r2SCAN+U+rVV10 predicts that spinel cobalt orthosilicate (remark: the magnetic order is undecided) has a highest magnetic moment on any atom of 2.62 Bohr magnetons, a magnetic polarization J of 1.04 T and a min(E_non-FM) − EFM of 0.0 meV per magnetic atom. Experimentally, Co2SiO4 (olivine, Pnma) has an ordered moment of 3.37 μB (single crystal, for Co, 2.5 K, Co2 site (x,1/4,z), total moment, single-crystal neutron diffraction). r2SCAN+rVV10 gives Mn3Tl2Se4 (C222, orthorhombic) a highest magnetic moment on any atom of 4.15 Bohr magnetons, a magnetic polarization J of 0.25 T and a min(E_non-FM) − EFM of -342 meV per magnetic atom.